compound; space group; functional; remark; result
monoclinic IrMoO4; P2_1; DFT (r2SCAN); -; magnetic moment 0.00 μB per formula unit
tetragonal Na2BaGe4; I-42m; DFT (r2SCAN); -; total spin moment 0.00 μB/formula unit
monoclinic Zr4TaB2; C2/m; DFT (r2SCAN); -; net moment per formula unit 0.00 μB
trigonal SnMnCrO6; P312; hybrid DFT (HSE06); another spin order may be lower; total magnetic moment per formula unit 5.00 μB